First-principles data

formula; symmetry; case; method; remark; result
monoclinic RbTi₂Br₉ (rubidium titanium bromide); #13; bromine vacancy (VBr), site 4g at 0.29 0.4 0.45; r2SCAN+rVV10 with HSE06 band edges; further charges may be stable; "number of unpaired electrons in the +1 charge state 0.00; number of unpaired electrons in the 0 charge state 1"
tetragonal La₂Pd₉Ag intermetallic; #123; -; DFT-r2SCAN; -; computed band gap 0.00 eV
orthorhombic MoIrSi (molybdenum iridium silicide); #74; on the lattice of MoIrAl; DFT-r2SCAN; -; "density of states within about 0.2 eV of the Fermi energy 0.536 states/eV per atom; directionally averaged bare plasma frequency 4.546 eV; directionally averaged resistivity–mean free path product 11.68 10⁻¹⁶ Ω m²"
tetragonal Y₂Pt₉In intermetallic; #123; -; DFT-r2SCAN; -; DOS(EF) (with SOC) 0.75 per eV per atom
trigonal LaPd₂InGa₂ intermetallic; #164; -; DFT-r2SCAN; -; "real part of the dielectric constant at a wavelength of 633 nm -2.6; imaginary part of the relative permittivity at 633 nm 13"
olivine-type Mn₂SnSe₄; -; -; r2SCAN+rVV10 and PBEsol+U; -; highest longitudinal-optic (LO) polar mode frequency 269 cm⁻¹
K2CaCl4; C2/m; -; DFT-HSE06; -; computed band gap 6.47 eV
orthorhombic BaGa₂Se₄ (barium gallium selenide); #66; selenium-on-gallium antisite (SeGa); r2SCAN+rVV10 with HSE06 band edges; -; "no-phonon line energy for hole trapping by the defect in charge state -1 1.49 eV; dFC (hole capture, initial charge state -1) 0.46 eV; mean phonon energy ħω for hole capture at q = -1 13 meV; lower limit of the Huang-Rhys parameter for hole capture at q = -1 35.1; classical barrier height Eb for nonradiative h⁺ capture at q = -1 0.58 eV; PL peak position for radiative hole capture by the -1 charge state 1.03 eV"